## intermetallic TiV2Ga2 (P4/mbm, no. 127)
r²SCAN results
closest Ga–Ga contact distance: 2.46 Å
closest V–Ga contact distance: 2.51 Å
closest Ti–Ga contact distance: 2.67 Å

## Tb2Mg (I4/mmm)
r²SCAN results
closest Tb–Mg contact distance: 3.32 Å

## intermetallic ScZrAl2 (Cmmm, no. 65)
r²SCAN results
closest Sc–Al contact distance: 3.00 Å
closest Zr–Al contact distance: 3.00 Å

## CdOH (C2/m)
r2SCAN+rVV10 results
closest O–H contact distance: 0.97 Å
closest Cd–O contact distance: 2.29 Å

## SrCoAgP (P4/nmm)
r²SCAN results
closest Co–P contact distance: 2.21 Å
closest Ag–Ag contact distance: 2.70 Å
closest Sr–P contact distance: 3.13 Å

## scheelite-type lutetium orthovanadate (I41/a, no. 88)
r²SCAN results
closest V–O contact distance: 1.72 Å
closest Lu–O contact distance: 2.30 Å

## intermetallic YMgCu10 (Pmmm, no. 47)
r²SCAN results
closest Cu–Cu contact distance: 2.42 Å
closest Mg–Cu contact distance: 2.73 Å
closest Y–Cu contact distance: 2.89 Å

## intermetallic Mg14NbBi (P-6m2, no. 187)
r²SCAN results
closest Mg–Nb contact distance: 3.06 Å
closest Mg–Mg contact distance: 3.09 Å
closest Mg–Bi contact distance: 3.17 Å